When a PtSi contact to Si (111), with Te segregated at the interface is calculated with r2SCAN, the interface energy is 0.92 J/m². We ran SevenNet-l3i5 (machine-learned potential) on Ir3Cu2Zn3 (Immm) and found that its energy of formation is -0.10 eV/atom. We ran r2SCAN on the (101) surface of YCoSn (Pnma, orthorhombic) (outermost layer YSn, subsurface Y, Co and Sn) and found that its surface energy is 1.05 J/m2. We ran r2SCAN+DMFT at 600 K on TmCoI (P-3m1, trigonal) (double counting: following, kelvin: 600) (remark: 4f levels left out) and found that its magnetic ions' share of the states at the poorer edge of the gap by DMFT, taken as 0 if there is no gap or a wide band sets it is 0.00 %. When orthorhombic Ru5Si3 (010) covered by hexagonal Hf2S (10-12) is calculated with r2SCAN+rVV10, the work of separation is 4.54 J/m², the shortest distance across is 2.51 Å and the contact potential is -0.604 eV. When LiTa2N3 (P3112, trigonal) is calculated with r2SCAN, the net moment is 0.00 μB/atom. When Rh8Pt2Al (C2/m, monoclinic) is calculated with r2SCAN, the energy of formation is -0.21 eV/atom. When Rb3Zn2NiF9 (P-3m1, trigonal) is calculated with r2SCAN+U, the distance to the next valence band of its spin is 0.18 eV. We ran r2SCAN with HSE06 band edges on Li on Zn's site in HgZnS2 (Cm) (site 2a at 0.75 0 0.24, in the growth that favours it most) (remark: further charges may be stable) and found that its formation energy with Fermi level in mid gap is 0.23 eV. We ran r2SCAN on AuScO (P-1, triclinic) and found that its density is 9.11 g/cm³, its energy above competing phases is 130 meV/atom, its cohesive energy is 5.75 eV/atom and its states at Fermi level is 0.25 per eV per atom. We ran r2SCAN on La3EuO4Cl4 (Pmm2, orthorhombic) and found that its nearest neighbours (Eu–O) is 2.30 Å, its nearest neighbours (La–O) is 2.37 Å, its nearest neighbours (La–Cl) is 3.15 Å and its nearest neighbours (Eu–Cl) is 3.18 Å. When ErNi2P2 (I4/mmm) is calculated with r2SCAN, the absorption of a small sphere in water (400 to 700 nm) is 16 μm²/μm³ and the absorption of a small sphere in water (700 to 1350 nm) is 6.0 μm²/μm³.